Simulation summary

1. interfacial arsenic impurity on silicon lattice sites, TiSi(101) on Si(001), areal density 1.69 × 10¹⁴ cm⁻²: r2SCAN (remark: a nearly equal site gives another shift; an idealized interface; this method failed its lab check) n-type SBH 0.12 eV, p-type SBH 0.66 eV